Calculated properties

| Formula | Symmetry | Theory | Remark | Result |
|---|---|---|---|---|
| Fe₅Pd | Cmmm | r2SCAN + spin-orbit coupling | - | Pd orbital magnetic moment (spin quantization axis along b) 0.043 μ_B |
| Sr2LaAl2O7 | I4/mmm | DFT-r2SCAN | metallic, and in good metals electrons carry most of the heat | B/G ratio 2.05; longitudinal sound velocity v_L 6.80 km/s; speed of sound (transverse waves) 3.69 km/s; mean sound velocity v_m 4.12 km/s; Θ_D 536 K; κ_L,min 1.5 W/m·K |
| K₂PuBr₆ | C2/m | r2SCAN+rVV10 shifted to the HSE06 gap | - | calculated excess of the optical onset over the energy gap 0.03 eV; direct-transition absorption onset at α = 10 × 10⁴ cm⁻¹ 3.16 eV; α_dir(589 nm) 0.00 per μm; limiting efficiency of a 0.5-micrometre-thick solar cell based on the direct absorption spectrum 15.7 % |
| Sr₂YMnO₅ | Cmc2₁ | r2SCAN+U | - | hole effective mass along the c axis 2.7 m₀; hole effective mass along [100] 5.2 m₀; hole effective mass along [010] 29 m₀ |
| CrV₂O₇ | Pa3̄ | r2SCAN+U | - | volume magnetization μ_0M 0.16 T |
| ZnHfTeO₆ | P3̄1c | DFT-r2SCAN | - | number of electrons in occupied 5p states per Te atom 1.2; tellurium 5p band centre (filled states only, valence band top at zero) -5.28 eV; number of electrons in occupied 2p states per O atom 5.0; oxygen 2p band centre (filled states only, valence band top at zero) -2.31 eV |
| Ca₃In₁₂Sn | P4/mmm | DFT-r2SCAN | - | reflectivity for light of wavelength 450 nm 82 %; reflectivity for light of wavelength 550 nm 84 %; reflectivity for light of wavelength 633 nm 86 %; reflectivity for light of wavelength 650 nm 86 % |
| PdPt2Sn4 | C2/m | DFT-r2SCAN | - | ρλ along the worst axis 22.3 ×10⁻¹⁶ Ω m² |
| Sc₂Hf₂O₇ | C2/m | r2SCAN+D3(BJ)-ATM | - | lowest zone-center optical phonon frequency (negative if imaginary) 34.03 1/cm; average ε_∞ 3.746; polarization-averaged long-wavelength refractive index 1.935 |
| NaGdBr₄ | P2/c | r2SCAN+rVV10 | - | bulk modulus B_0 21 GPa |
| LaMnOTe2 | C2/m | DFT-r2SCAN | - | logarithmic derivative of the magnetic moment with respect to volume 0.43; bulk modulus under hydrostatic loading 52.0 GPa |
| Li4CuBr5 | R3m | SCAN | - | orientationally averaged effective hole mass (harmonic average) 1.306 m₀ |